When Cu4Co [P4_2/m, No. 84] is calculated with GGA-PBEsol (remark: another spin order may be lower), the net magnetic moment is 1.31 μB per formula unit.
When BaMnZnP2 [I-4m2] is calculated with r²SCAN, the net magnetic moment is 0.00 μB per formula unit.